Calculated properties

G₀W₀@r²SCAN predicts that PdGeS [P213, cubic] (start: r²SCAN, carriers: electrons) has a smallest principal electron effective mass (G₀W₀) of 1.66 m_0, a largest principal electron effective mass (G₀W₀) of 1.66 m_0, an assured conduction-band density of states effective mass in the G0W0 approximation of 3.23 m_0, a G0W0 Fermi surface complexity factor for electrons of 2.7 and an assured N_v*K* for electrons from one-shot GW of 2.7.